Calculations on half-Heusler HfPtPb with r2SCAN meta-GGA yield a cell volume V of 265.6 Å³ and a number of formula units Z of 4. With DFT-LDA, we obtain for diamond cubic Si in Fd-3m a unit cell volume (8 atoms) of 157.5 Å³. With r2SCAN+rVV10, we obtain for monoclinic Cu₂CdIn₂Se₅ (copper cadmium indium selenide) in Cm a cell volume V (Z = 2) of 501.0 Å³. With r2SCAN meta-GGA, we obtain for KNa3SiO4 in P-1 a cell volume V of 238.5 Å³, a number of formula units Z of 2 and a volume per atom of 13.25 Å³. Calculations on La7In in Fm-3m with AM05 yield a cell volume V (Z = 4) of 1047 Å³ and a volume per atom of 32.73 Å³. With r2SCAN+D4, we obtain for orthorhombic SiHBr in Pmmn a unit cell volume (Z = 4) of 286.2 Å³ and a volume per atom of 23.85 Å³. With DFT (PBE), we obtain for rhombohedral BiFeO₃ in R3c a conventional cell volume (hexagonal axes) of 383.1 Å³ and a number of atoms in the cell of 30. Calculations on orthorhombic HfTaTiN₃ (hafnium tantalum titanium nitride) in Imm2 with DFT (PBEsol) yield a volume of the unit cell (12 atoms) of 125.2 Å³. Calculations on tetragonal Ca₂TiO₄ (calcium titanium oxide) in I4/mmm with PET-MAD-S 1.6 (machine-learned potential) yield a unit cell volume of 173.7 Å³ and a number of atoms in the cell of 14. Calculations on orthorhombic CaGe₂ (calcium germanide) in Cmmm with MACE-MPA-0 (machine-learned potential) (remark: doubtful: it relaxed to a cell whose proportions differ from the given one's by over 8%) yield a volume of the conventional unit cell (6 atoms) of 143.8 Å³. With PET-OMAD-S (machine-learned potential), we obtain for tetragonal SrHfB₄C₄ in P4/m a cell volume V (Z = 1) of 98.24 Å³. Calculations on monoclinic BiAsSe in C2/m with rVV10 yield a volume of the unit cell of 348.2 Å³ and a number of formula units Z of 4.